Computed values

Calculations on VScSiGe (Pmc2$_{1}$) with GGA-PBEsol yield a unit cell volume (8 atoms) of 124.8 Å³.